First-principles data

r²SCAN gives LaTaAsO (No. 129) a spin polarization P at the Fermi energy of 7 %.